Computed values

Compound, Space group, Case, Method, Result
ZnZrMg2, Pmmm, -, r2SCAN meta-GGA, maximum ρλ over the transport axes 30.7 ×10⁻¹⁶ Ω m²
Mg4Bi2O9, P-3c1, conduction-band electrons, r2SCAN + spin-orbit coupling, Seebeck coefficient at 900 K and a carrier concentration of 1e+18 cm⁻³ -503 μV K⁻¹
Ga5AlN2As4, Cm, -, r2SCAN meta-GGA, DOS within ~0.4 eV of EF 0.023 states/eV per atom
ZrAg4, I4/m, -, r2SCAN meta-GGA, average atomic basin volume of zirconium from Bader analysis 14.6 Å3; average atomic basin volume of silver from Bader analysis 18.8 Å3